First-principles data

Calculations on tetragonal HfSiS(001) deposited on fcc Co(100) with r2SCAN+rVV10 yield a separation work of 1.80 J/m², a shortest distance across the interface of 2.31 Å and a work function of HfSiS minus that of Co of 0.25 eV. Calculations on rhombohedral As(0001) deposited on cubic ScPd₃(111) with r2SCAN+rVV10 yield a separation work of 1.78 J/m², a shortest distance across the interface of 2.40 Å and a work function of As minus that of ScPd₃ of -0.142 eV. With r2SCAN+rVV10, we obtain for Sb(0001) deposited on tugarinovite-type WO₂(100) an ideal work of separation (W_sep) of 0.66 J/m², a metal–substrate work of adhesion W_a (not exceeding 2σ_metal) of 0.60 J/m², an equilibrium contact angle of 0 ° and a film–substrate separation of 2.25 Å. Calculations on cubic Nb₃Ge(100) deposited on tetragonal BaSe₃(001) with r2SCAN+rVV10 (remark: this method failed a lab check: work of separation) yield a separation work of 3.18 J/m². Calculations on δ-NbN(100) deposited on hexagonal WC(101̄0) with r2SCAN+rVV10 yield a separation work of 3.63 J/m², a shortest distance across the interface of 2.04 Å and a work function of NbN minus that of WC of -2.45 eV. Calculations on Ti(0001) deposited on rhombohedral oxyfluoride-type YOF(0001) with r2SCAN+rVV10 (remark: this method failed a lab check: a work of adhesion's change between two substrates) yield an ideal work of separation (W_sep) of 1.03 J/m², a metal–substrate work of adhesion W_a (not exceeding 2σ_metal) of 1.03 J/m² and an equilibrium contact angle of 125 °. Calculations on cubic Cu₃Au(100) deposited on cubic ZrN(100) with r2SCAN+rVV10 yield a separation work of 2.44 J/m², a shortest distance across the interface of 2.08 Å and a work function of Cu₃Au minus that of ZrN of 2.49 eV. Calculations on I-42d CuAlTe2(110) on F-43m InAs(110), fit 3 with r2SCAN+rVV10 yield a separation work of 0.55 J/m², a minimum film–substrate interatomic distance of 2.38 Å and an interfacial dipole of 0.13 eV. With r2SCAN+rVV10, we obtain for cubic LuS(100) deposited on hexagonal WN(101̄0) a separation work of 2.59 J/m², a shortest distance across the interface of 2.14 Å and a work function of LuS minus that of WN of -2.73 eV. With r2SCAN+rVV10, we obtain for Fm-3m NiO(100) on I4/mmm Ba2PbO4(001) a separation work of 1.01 J/m², a shortest distance across the interface of 2.13 Å and an interfacial dipole of 1.88 eV. With r2SCAN+rVV10, we obtain for cubic SrCl₂(111) deposited on rhombohedral CdCl₂(0001) a separation work of 0.143 J/m², a shortest distance across the interface of 3.28 Å and an interfacial dipole of 0.0793 eV. With r2SCAN+rVV10, we obtain for cubic Ge(110) deposited on tetragonal CuInSe₂(110) a separation work of 1.53 J/m², a shortest distance across the interface of 2.34 Å and an interfacial dipole of 0.0403 eV. Calculations on Cu₃Au(111) deposited on TaN-terminated ε-Fe2N-type Ta₂N(112̄1) with r2SCAN+rVV10 yield an ideal work of separation (W_sep) of 3.15 J/m², a metal–substrate work of adhesion W_a (not exceeding 2σ_metal) of 3.15 J/m², an equilibrium contact angle of 21 ° and a film–substrate separation of 2.13 Å. Calculations on cubic PbSe(110) deposited on trigonal Te(101̄0) with r2SCAN+rVV10 yield a separation work of 0.396 J/m², a shortest distance across the interface of 3.43 Å and an interfacial dipole of 0.395 eV. Calculations on hexagonal SrCuAs(101̄2) deposited on olivine-type BeAl₂O₄(100) with r2SCAN+rVV10 yield a separation work of 2.20 J/m², a shortest distance across the interface of 2.35 Å and an interfacial dipole of 0.14 eV. Calculations on orthorhombic InGaN₂(100) [wurtzite (11-20)] deposited on antifluorite K₂Te(110) with r2SCAN+rVV10 yield a separation work of 0.66 J/m², a shortest distance across the interface of 2.81 Å and an interfacial dipole of 0.87 eV. With r2SCAN+rVV10, we obtain for hexagonal MgB₂(101̄1) deposited on zinc-blende ZnTe(110) (remark: this method failed a lab check: work of separation) a separation work of 0.99 J/m². Calculations on rhombohedral Cs₂O(101̄4) deposited on emplectite BiCuS₂(001) with r2SCAN+rVV10 yield a separation work of 0.80 J/m², a shortest distance across the interface of 1.81 Å and an interfacial dipole of -2.80 eV. With r2SCAN+rVV10, we obtain for Pd(111) deposited on TaN(101̄1) (ε-TaN type) (remark: this method failed its lab check) an ideal work of separation (W_sep) of 3.63 J/m², a metal–substrate work of adhesion W_a (not exceeding 2σ_metal) of 3.63 J/m² and an equilibrium contact angle of 23 °. With r2SCAN+rVV10, we obtain for P63/mmc Ti3Al(0001) on Fddd Ag2SeO4(001) (remark: this method failed a lab check: work of separation) a separation work of 6.42 J/m². With r2SCAN+rVV10, we obtain for P41212 SiO2(101) on R-3m B(10-11), fit 3 a separation work of 3.67 J/m², a shortest distance across the interface of 1.42 Å and an interfacial dipole of 0.599 eV. With r2SCAN+rVV10, we obtain for orthorhombic Sr₂PdO₃(001) deposited on tetragonal CuGaSe₂(110) a separation work of 0.599 J/m², a shortest distance across the interface of 1.84 Å and an interfacial dipole of -1.86 eV. With r2SCAN+rVV10, we obtain for R-3m Ti8C5(01-12) on Fm-3m TiC(100) a separation work of 4.64 J/m², a shortest distance across the interface of 2.04 Å and a work function of Ti₈C₅ minus that of TiC of -0.560 eV. With r2SCAN+rVV10, we obtain for β′-NbRu(101) deposited on cubic AlP(110) (remark: this method failed a lab check: work of separation) a separation work of 2.80 J/m². With r2SCAN+rVV10, we obtain for R-3m KTbS2(10-14) on Pnma CsPbBr3(010) a separation work of 0.616 J/m², a shortest distance across the interface of 2.78 Å and an interfacial dipole of -0.996 eV. Calculations on I4/mmm NbGa3(101) on Fm-3m BaSe(100) with r2SCAN+rVV10 (remark: this method failed a lab check: work of separation) yield a separation work of 0.86 J/m². With r2SCAN+rVV10, we obtain for Ni(111) on ScB2(10−11) (aluminium diboride structure) (remark: this method failed its lab check) an ideal work of separation (W_sep) of 4.04 J/m², a metal–substrate work of adhesion W_a (not exceeding 2σ_metal) of 4.04 J/m² and an equilibrium contact angle of 51 °. With r2SCAN+rVV10, we obtain for hexagonal MoS₂(0001) deposited on orthorhombic K₂PtS₂(011) a separation work of 0.403 J/m², a shortest distance across the interface of 3.21 Å and an interfacial dipole of 1.52 eV. With r2SCAN+rVV10, we obtain for NiAs-type RhTe(101̄0) deposited on orthorhombic PtO₂(100) (remark: this method failed a lab check: work of separation) a separation work of 1.61 J/m². Calculations on tetragonal Nb₃Si₂(110) deposited on cubic GaP(110) with r2SCAN+rVV10 (remark: this method failed a lab check: work of separation) yield a separation work of 2.78 J/m². With r2SCAN+rVV10, we obtain for cubic Ar(110) deposited on cubic Lu₂O₃(110) a separation work of 0.210 J/m², a shortest distance across the interface of 2.93 Å and an interfacial dipole of -0.314 eV. Calculations on cubic Ir(100) deposited on ZrSi2-type HfGe₂(010) with r2SCAN+rVV10 yield a separation work of 5.37 J/m², a shortest distance across the interface of 2.68 Å and a work function of Ir minus that of HfGe₂ of 1.92 eV.